When the (11-20) surface of SnNb(PO4)3 (R3c) (ending in 4 O over P and 2 P, from the bulk band edges) is calculated with DFT-HSE06, the surface electron affinity is 7.10 eV.
We ran DFT-HSE06 on the Y₂ZnO₄(001) surface (C2/m) (top layer O, then Y, from the bulk band edges) and found that its surface electron affinity is 2.36 eV.